DFT results

[r2SCAN meta-GGA] MnAl5 in P-62m: Mn-site Vzz = -0.95 ×10²¹ V/m², EFG asymmetry (Mn) = 0.04, Mn NQCC (absolute value) = 7.56 MHz, frequency of the uppermost Mn NQR line = 2.27 MHz
[DFT-LDA] Rb2K2BeP2 in R-3m: E_f = -0.39 eV per atom
[r²SCAN with spin–orbit coupling] As₄Ca₃Cu₂Zn₂ in P3̄m1, holes (remark: The undoped crystal's own electrons and holes change the coefficient by 10 μV/K or more up to 10¹⁸ per cm³ at 300 K, up to 10¹⁹ at 600 K and up to 10²⁰ at 900 K, and the second set's often at heavier doping and lower temperature too. Those values hang on the gap, and on giving electrons and holes the same relaxation time. r2SCAN usually makes a gap too narrow. HSE06 gives these bands a gap of 0.61 eV): absolute Seebeck coefficient S(T = 300 K) at doping level N = 1e+18 cm⁻³ = 302 μV/K, absolute Seebeck coefficient S(T = 300 K) at doping level N = 1e+19 cm⁻³ = 190 μV/K, absolute Seebeck coefficient S(T = 300 K) at doping level N = 1e+20 cm⁻³ = 69 μV/K
[r2SCAN meta-GGA] Ba₂CuIrO₆ in I4/m, V_Ba⁰ defect, 30-atom cell (remark: not the ground state; doubtful): mean outward displacement of first-shell atoms from the defect site = 0.034 Å, displacement d_max of the most displaced host atom = 0.334 Å
[r²SCAN+D3(BJ)] Ga₂SSe in R3m, 2D sheet, 3 layers: cleaving energy = 0.28 J/m²
[r2SCAN meta-GGA] ε-H₂Ti in I4/mmm: E_f = -0.54 eV per atom; vs experimental value: formation enthalpy = -144.3 kJ/mol (298.15 K)
[r2SCAN meta-GGA] Al₂HfZr₅ in Pbam: small-sphere absorption in water over the 400–700 nm range = 13 μm²/μm³, small-sphere absorption in water over the 700–1350 nm range = 4.2 μm²/μm³
[r²SCAN+rVV10] Fm-3m PrH2(111) on Fm-3m Ar(111) (remark: this method failed a lab check: work of separation): work of separation = 0.13 J/m²
[r²SCAN+rVV10] Cu2SnCl6 in R3: Cu–Cl nearest-neighbor distance = 2.22 Å, Sn–Cl nearest-neighbor distance = 2.48 Å
[HSE06 hybrid DFT] Cd₃PbTe₄ in Cm (remark: without LO-TO splitting): highest phonon wavenumber at q = 0 (without LO–TO splitting) = 154 1/cm
[r²SCAN with spin–orbit coupling] P₂SiSr in I4̄2d: undoped thermopower at 900 K with ∇T along a = 43 μV/K, intrinsic c-axis thermopower at 900 K = 414 μV/K
[r²SCAN+rVV10] Br₆GaU in C2/m: effective hole mass mh parallel to [101] = 0.67 m₀, effective hole mass mh parallel to [101̄] = 2.2 m₀, hole mass along the b-axis = 15 m₀
[r2SCAN meta-GGA] Mg₂Pd₃Sc₃ in P6₃/mcm: ε″ (interband, 3 eV) = 8.5, ε″ (interband, 5 eV) = 6.8
[r²SCAN+U shifted to the HSE06 gap] F₈HgNi₂Zn in Cmmm: refractive index at 589 nm for light polarized along a = 1.60, refractive index along the b axis at 589 nm = 1.60, n (E ∥ c, λ = 589 nm) = 1.63
[r²SCAN+rVV10] Au₄Sn in R3̄m: spin polarization of the current (negative for minority spin) = 0.00 %, √⟨v_F²⟩ = 10.55 10⁵ m/s, minimum plasma frequency over all directions = 6.53 eV, resistivity × mean free path (ρλ) = 11.1 10⁻¹⁶ Ω m², (ρλ)_min (best transport axis) = 10.5 10⁻¹⁶ Ω m², resistivity–mean free path product along the least favorable axis = 12.6 10⁻¹⁶ Ω m²
[r2SCAN meta-GGA] Co₉Fe₂Y in P4/mbm: plasma frequency ωp = 3.98 eV, Fermi velocity vF (rms) = 2.88 ×10⁵ m/s, ρ·λ = 14.4 ×10⁻¹⁶ Ω m², minimum plasma frequency = 3.88 eV, maximum Drude plasma frequency = 4.18 eV, product of resistivity and electron mean free path along the most favourable axis = 14.0 ×10⁻¹⁶ Ω m²
[HSE06 with spin–orbit coupling] Mg3Ti2O7 in Cmc21, holes: absolute Seebeck coefficient S(T = 300 K) at doping level N = 1e+18 cm⁻³ = 625 μV/K, absolute Seebeck coefficient S(T = 300 K) at doping level N = 1e+19 cm⁻³ = 428 μV/K, absolute Seebeck coefficient S(T = 300 K) at doping level N = 1e+20 cm⁻³ = 235 μV/K, absolute Seebeck coefficient S(T = 300 K) at doping level N = 1e+21 cm⁻³ = 77 μV/K
[rVV10] CIN in R3m, at 4 GPa: calculated smallest valence-to-conduction band gap at the same k-point = 3.841 eV
[SevenNet-0 (machine-learned potential)] Mo₅Sc in C2/m (remark: without LO-TO splitting): highest phonon wavenumber at q = 0 (without LO–TO splitting) = 233 1/cm
[HSE06 hybrid DFT] Ca₂CuO₃ in Immm: electronic density of states near the Fermi level (within about 0.2 eV) = 0.087 states/eV per atom
[r²SCAN+U] Ba₂I₈PuRb in P2/m: hull distance = 63 meV/atom, mass per unit volume = 4.25 g cm⁻³
[r2SCAN meta-GGA] CoIn₂Lu in I4/mmm, no spin: E_f = -0.23 eV per atom
[r²SCAN+rVV10] As₂BeSi in Pna2₁, (320) face (remark: may be polar): surface formation energy = 1.10 J/m²
[r2SCAN meta-GGA] O₁₂P₃SbTiZn in R3c: average volume per atom = 12.2 Å³ per atom